Simulation summary

According to DFT (r2SCAN), SnIn2CaO6 [R3, No. 146] has a bulk over shear modulus of 2.42, a longitudinal sound speed of 6.29 km/s, a transverse sound speed of 3.25 km/s, a mean sound speed of 3.64 km/s, a Debye temperature of 460 K and a minimum lattice thermal conductivity of 1.3 W/(m K).

According to DFT (r2SCAN), MnGe [P213] has a density of 7.37 g/cm³, an energy above competing phases of 88 meV/atom, a cohesive energy of 3.62 eV/atom and a states at Fermi level of 0.42 per eV per atom.

According to r2SCAN+rVV10, InSe3 [P1] has an isochoric specific heat at 298 K of 0.272 J/(g K).

At the DFT (r2SCAN) level, iridium-193 Mössbauer spectra of Ir4La3Ge4 [Immm, No. 71] shows a mean isomer shift against Ir metal of 0.18 mm/s.

According to DFT (PBEsol), Ba2CN2Br2 [C2/m, No. 12] has a lowest optical phonon at the zone centre (negative if imaginary) of 61.02 cm⁻¹, a mean electronic relative permittivity of 3.503 and a long-wavelength refractive index (mean over directions) of 1.872.

According to DFT (r2SCAN), CaBi2RuO8 [P2/m] (at 300 K) has a frequency below which heat is carried in 100 nm grains (50%) of 70 cm-1 and a frequency below which heat is carried in 100 nm grains (90%) of 210 cm-1.

At the r2SCAN+rVV10 level, GaMg2AgTe4 [I-42m, No. 121] shows a mean phonon frequency (Ag) of 75 cm-1, a mean phonon frequency (Mg) of 231 cm-1, a mean phonon frequency (Ga) of 162 cm-1 and a mean phonon frequency (Te) of 103 cm-1.

At the r2SCAN+rVV10 with HSE06 band edges level, the Sr3V2O8 (01-12)/KErTe2 (10-14) heterojunction (remark: 4f levels left out) shows a valence offset (film less substrate) of -3.71 eV and a conduction offset (film less substrate) of -0.13 eV.